monoclinic Ca2PtSnO6 (P21/c), F dopant on an O site (FO), at (0.14, 0.2, 0.45) on a 4e lattice site / HSE06 hybrid DFT / trap level Et − Ev (0/+1) 1.85 eV / trap depth Ec − Et (0/+1) 0.91 eV / trap level Et − Ev (-1/0) 2.75 eV / trap depth Ec − Et (-1/0) 0.00 eV
tetragonal AgIn2PSe2 (I-4m2), interstitial H atom (H_i) / HSE06 hybrid DFT / trap level Et − Ev (0/+1) 0.85 eV / trap depth Ec − Et (0/+1) 0.01 eV
cubic perovskite strontium metasilicate, P dopant on a Si site (PSi) / r2SCAN with HSE06 band edges / trap level Et − Ev (-1/+1) 3.71 eV / trap depth Ec − Et (-1/+1) 1.00 eV
hafnon (hafnium silicate), antisite Si on the Hf sublattice (SiHf) / PBE0 / trap level Et − Ev (0/+1) 0.99 eV / trap level Et − Ev (-1/0) 5.59 eV / trap level Et − Ev (-2/-1) 5.79 eV